r²SCAN predicts that inverse spinel In₂MgO₄ (space group #91) has an electron Fröhlich parameter α_e of 1.09, an electron polaron binding energy of 75 meV, a polaronic electron mass of 0.30 m_0 and a mean polar LO phonon energy of 68 meV.
r²SCAN gives NpKRbO₄ (space group #107) an energy above the convex hull of 4 meV atom⁻¹, an E_coh per atom of 5.19 eV atom⁻¹, a mass per unit volume of 5.59 g cm⁻³ and a formation energy E_f calculated with spin–orbit coupling (SOC) of -2.745 eV atom⁻¹.
r²SCAN+rVV10 with HSE06 band edges gives MgF₂(110) on ZnIn₂Te₄(100) a valence band offset of the film with respect to the substrate of -5.47 eV and a conduction band offset of the film with respect to the substrate of 2.72 eV.
r²SCAN predicts that the (010) surface of ZnTiN2 (space group Pna21) (ending in ZnTiN2 over ZnTiN2, pattern: 1 of 2 that end so, from the bulk band edges) has a surface ionization potential of 4.83 eV.
HSE06 predicts that La₅NaS₈ (space group #82) has a computed direct gap E_g^dir of 2.84 eV and a computed band gap including spin-orbit coupling of 2.79 eV.
r²SCAN+rVV10 predicts that PtCdCl₆ (space group #163) has a centroid of the Cd-projected phonon DOS of 102 1/cm, a centroid of the Pt-projected phonon DOS of 153 1/cm and a centroid of the Cl-projected phonon DOS of 204 1/cm.
r²SCAN gives Ir₅Zr₂MgB₂ (space group #127) an absolute value of eQV_zz/h at the zirconium nucleus of 9.07 MHz, a highest Zr NQR frequency of 2.65 MHz, an electric field gradient asymmetry η at the boron nucleus of 0.82 and a highest B NQR frequency of 0.163 MHz.
LDA predicts that SnPb₂MgS₄ (space group #12) has a volume of 22.5 Å^3/atom.
LDA gives PbAuNi₂ (space group #123) a lowest zone-center optical phonon frequency (negative if imaginary) of 41.05 1/cm.
HSE06 predicts that perovskite TiYO₃(001) (space group #62) (top layer 2 O, then O, from the bulk band edges) has a surface ionization potential of 3.05 eV.
r²SCAN predicts that La3BeSbS7 (space group P63) has a c_v at 298 K of 0.355 J g⁻¹ K⁻¹.
r²SCAN predicts that Al₃Sc₉N₂ (space group #164) has a ΔH_f of -0.90 eV atom⁻¹.
r²SCAN predicts that In₃Cu (space group #11) has a principal EFG component V_zz at the Cu site of 0.94 ×10²¹ V/m², an electric field gradient asymmetry η at the copper nucleus of 0.45, an absolute value of eQV_zz/h at the copper nucleus of 5.01 MHz and a highest Cu NQR frequency of 2.59 MHz.
Stillinger-Weber (force field) gives Hg₂SeTe (space group #156) (uniaxially strained by +1.5% along [11̄00]) a lowest zone-center optical phonon frequency (negative if imaginary) of 27.76 1/cm.
r²SCAN predicts that Ba2HfZrN4 (space group P4mm) (at 300 K) has a 50% quantile of the κ_L-weighted phonon frequency distribution for a 100 nm grain size of 94 1/cm and a 90% quantile of the κ_L-weighted phonon frequency distribution for a 100 nm grain size of 448 1/cm.
r²SCAN gives Rh₆SrGe₃Si (space group #187) an average Bader volume of Sr of 16.3 Å^3, an average Bader volume of Rh of 16.8 Å^3, an average Bader volume of Ge of 14.4 Å^3 and an average Bader volume of Si of 9.4 Å^3.